Sc3PdO6 (R-3) | r²SCAN | number of electrons in occupied 4d states per Pd atom 8.2 | mean energy of the filled palladium 4d states measured from the valence band edge -3.46 eV | number of electrons in occupied 3d states per Sc atom 1.2 | mean energy of the filled scandium 3d states measured from the valence band edge -3.83 eV | number of electrons in occupied 2p states per O atom 5.0 | mean energy of the filled oxygen 2p states measured from the valence band edge -3.50 eV
orthorhombic palladium monosilicide, hydrogen in an interstitial position (H(i)) | r²SCAN | difference in total cell magnetic moment (with minus without one interstitial H atom) 0.00 μB
MnCe2Se4 (P21) | r²SCAN | volumetric mass density 5.73 g/cm3 | ΔE vs. competing phases 54 meV/atom | cohesive energy of the solid 4.84 eV per atom
In6Ag4Ba (P-6m2) | r²SCAN | C11 82.1 GPa | C12 48.7 GPa | C13 43.2 GPa | C33 79.5 GPa | C44 23.6 GPa
AuNa5P2 (P63/mmc) | r²SCAN | formation energy per atom -0.53 eV per atom
GaMgYLa (F-43m) | r²SCAN | cell volume per atom 26.6 Å^3/atom
Pu3Pa2ThP6 (C2/m) | r²SCAN | density of states at the Fermi level with spin-orbit coupling 0.75 per eV per atom
Sr2SmSbO6 (P21/c), Sm on Sr's site, in the growth that favours it most | r²SCAN with HSE06 band edges | defect formation energy at mid-gap 0.16 eV
Ti2Ga3 on 3C-SiC(110) | r²SCAN with HSE06 band edges (remark: this method failed its lab check) | Schottky barrier height for electrons 0.30 eV | Schottky barrier height for holes 1.92 eV
WTiMo2Te8 (Pmm2), at 0.5 GPa | r²SCAN+rVV10 (remark: without LO-TO splitting) | highest optical phonon frequency at Γ 286 cm⁻¹
AlScLu2O6 (C2/m), +3% uniaxial strain parallel to [010] | N12 | electron effective mass 0.64 m_e
AgGa4AlSe8 (P-42m) | r²SCAN | lowest zone-centre optic mode frequency (negative when imaginary) 39.65 cm⁻¹